Compound, Symmetry, Theory, Result, measured
tetragonal ordered InSb0.5As0.5, #115, r²SCAN+rVV10, mean linear thermal expansion (100 K) 2.5 ppm/K; mean linear thermal expansion (200 K) 4.6 ppm/K; mean linear thermal expansion (300 K) 5.1 ppm/K; mean linear thermal expansion (400 K) 5.3 ppm/K; mean linear thermal expansion (500 K) 5.4 ppm/K; mean linear thermal expansion (700 K) 5.5 ppm/K, -
C40 CrSi2, P6222, DFT (r2SCAN), mean linear thermal expansion (100 K) 2.2 ppm/K; mean linear thermal expansion (200 K) 5.9 ppm/K; mean linear thermal expansion (300 K) 7.5 ppm/K; mean linear thermal expansion (400 K) 8.2 ppm/K; mean linear thermal expansion (500 K) 8.6 ppm/K; mean linear thermal expansion (700 K) 8.9 ppm/K, linear thermal expansion coefficient = 13 10⁻⁶/K (hexagonal)
Ga7AlSb8, F-43m, r²SCAN+rVV10, mean linear thermal expansion (1000 K) 6.8 ppm/K; mean linear thermal expansion (1300 K) 6.9 ppm/K, -
calcite-type scandium borate, -, DFT (r2SCAN), mean linear thermal expansion (100 K) 1.3 ppm/K; mean linear thermal expansion (200 K) 3.8 ppm/K; mean linear thermal expansion (300 K) 5.1 ppm/K; mean linear thermal expansion (400 K) 5.8 ppm/K; mean linear thermal expansion (500 K) 6.3 ppm/K; mean linear thermal expansion (700 K) 6.7 ppm/K, "linear thermal expansion coefficient = 1.24 10⁻⁶/K (calcite type, in the basal plane, 298 K)"
anatase titanium dioxide, #141, DFT (r2SCAN), mean linear thermal expansion (1000 K) 8.1 ppm/K; mean linear thermal expansion (1300 K) 8.2 ppm/K, -
L12 Pt3Mn, -, DFT (r2SCAN), mean linear thermal expansion (1000 K) 10.6 ppm/K; mean linear thermal expansion (1300 K) 10.8 ppm/K, -
Ti7TaN8, Fm-3m, DFT (r2SCAN), mean linear thermal expansion (1000 K) 9.6 ppm/K; mean linear thermal expansion (1300 K) 9.8 ppm/K, -
cubic Cu3Ni, #221, DFT (r2SCAN), mean linear thermal expansion (1000 K) 14.6 ppm/K, -
orthorhombic aluminum tetraoxycarbide, #36, DFT (r2SCAN), mean linear thermal expansion (100 K) -0.3 ppm/K; mean linear thermal expansion (200 K) 0.6 ppm/K; mean linear thermal expansion (300 K) 1.9 ppm/K; mean linear thermal expansion (400 K) 2.8 ppm/K; mean linear thermal expansion (500 K) 3.4 ppm/K; mean linear thermal expansion (700 K) 4.0 ppm/K, -
chalcopyrite copper gallium diselenide, #122, DFT (r2SCAN), mean linear thermal expansion (100 K) 5.6 ppm/K; mean linear thermal expansion (200 K) 8.9 ppm/K; mean linear thermal expansion (300 K) 9.8 ppm/K; mean linear thermal expansion (400 K) 10.1 ppm/K; mean linear thermal expansion (500 K) 10.2 ppm/K; mean linear thermal expansion (700 K) 10.4 ppm/K, "linear thermal expansion coefficient = 13.1 10⁻⁶/K (chalcopyrite, along a, 300 to 670 K)"
1T-SnSe2, P-3m1, r²SCAN+rVV10, mean linear thermal expansion (1000 K) 11.3 ppm/K; mean linear thermal expansion (1300 K) 11.3 ppm/K, -
Ba4Mn3O10, Cmce, r²SCAN+U, mean linear thermal expansion (100 K) 6.7 ppm/K; mean linear thermal expansion (200 K) 9.8 ppm/K; mean linear thermal expansion (300 K) 11.3 ppm/K; mean linear thermal expansion (400 K) 12.0 ppm/K; mean linear thermal expansion (500 K) 12.4 ppm/K; mean linear thermal expansion (700 K) 12.7 ppm/K, -